Calculated properties

We ran r2SCAN on Li4U3NpS8 [R-3m] and found that its dNN(Li–S) is 2.74 angstrom, its dNN(U–S) is 2.79 angstrom and its dNN(Np–S) is 2.81 angstrom.